compound	symmetry	functional	magnetic moment per formula unit [μB]
tetragonal sodium iron phosphide Na<sub>2</sub>FeP	P4/nmm	DFT-r2SCAN	0.00